Ba23Sr6BeO30 (space group P1) by PBE0 → theoretical density 5.75 g/cm^3, energy above the lowest-energy combination of other phases 44 meV/atom
Be2Sn2As3P (space group C2), O on P's site, in the growth that favours it most by r²SCAN with HSE06 band edges (remark: further charges may be stable) → formation energy in the +1 charge state with the Fermi level at the valence band maximum 3.35 eV, formation energy in the 0 charge state with the Fermi level at the valence band maximum 3.56 eV, formation energy in the -1 charge state with the Fermi level at the valence band maximum 3.76 eV, formation energy in the -2 charge state with the Fermi level at the valence band maximum 4.94 eV, formation energy in the -3 charge state with the Fermi level at the valence band maximum 6.39 eV
LaPtAsO (space group P4/nmm) by LAK → mean density of states in a window of roughly ±0.2 eV centred on EF 0.348 states/eV per atom
LaCuZn2Ge (space group Fmm2) by PBEsol → V/N 18 Å³/atom
Cu4Ag2Au5 (space group C2/m) by r²SCAN → mean atoms-in-molecules (AIM) basin volume for Cu 11.6 Å³, mean atoms-in-molecules (AIM) basin volume for Ag 15.5 Å³, mean atoms-in-molecules (AIM) basin volume for Au 18.3 Å³
CaCo2SiP (space group I4mm) by PET-OMat-S (machine-learned potential) → ΔHf -0.8 eV atom⁻¹
CaAgAl3 (space group I4mm) by r²SCAN → V/N 20 Å³/atom
Cs4ReO5 (space group I4) by r²SCAN+rVV10 → E_hull 45 meV/atom, cohesive energy 4.34 eV atom⁻¹, theoretical density 5.85 g/cm^3, SOC-corrected formation energy -1.800 eV atom⁻¹
AmTiSbO6 (space group P312) by r²SCAN → magnitude of the Sb quadrupole coupling constant 29.4 MHz, highest ν_NQR(Sb) 8.83 MHz, zz component of the O electric-field-gradient tensor in its principal axis system 6.27 ×10²¹ V/m², O-site field-gradient asymmetry parameter 0.54, magnitude of the O quadrupole coupling constant 3.88 MHz, highest ν_NQR(O) 1.11 MHz
HgZn2Cd2STe4 (space group P1), P1 ordered phase, 50% dissimilar pairs by r²SCAN → ΔHf -0.5 eV atom⁻¹
BaCuScTeSe2 (space group Cmcm) by r²SCAN+rVV10 → occupation n_5p per Ba atom 6.0, occupied Ba 5p band center relative to the valence band maximum -13.71 eV, occupation n_3d per Cu atom 9.8, occupied Cu 3d band center relative to the valence band maximum -2.51 eV, occupation n_3d per Sc atom 1.7, occupation n_5s per Te atom 1.8
SrZn2(AsO4)2 (space group P21/c), oxygen vacancy defect, 4e site (0.06, 0.63, 0.62) by r²SCAN with HSE06 band edges (remark: further charges may be stable) → E_ZPL (electron capture, initial charge +2) 2.88 eV, classical NMP barrier (e⁻ capture, initial charge state +2) 0.05 eV